crystal, symmetry, case, functional, "S (AMSET, n_e = 10¹⁹ cm⁻³, T = 900 K) [μV/K]", maximum n-type power factor at 900 K (AMSET) [μW/(cm K²)], AMSET power factor at 900 K and optimal electron doping along the most favourable axis [μW/(cm K²)], "n-type power factor anisotropy at 900 K (AMSET, best-axis peak over worst-axis value at the same doping)", "zT_max (n-type, 900 K, assumed κ_lat)"
chalcopyrite CuBSe2, -, "temperature: 900, bands: hse06, carriers: electrons, doping: 19", "AMSET without the carriers' screening of phonons (r2SCAN's bands fitted to HSE06's, with spin-orbit coupling)", -394, 54.4, 64.1, 1.3, 1.49
Mo2SbAs3O12, "Pm, no. 6", "temperature: 900, bands: hse06, carriers: electrons, doping: 19", "AMSET without the carriers' screening of phonons (r2SCAN's bands fitted to HSE06's, without spin-orbit coupling)", -501, 2.6, 4.5, 158.0, 0.21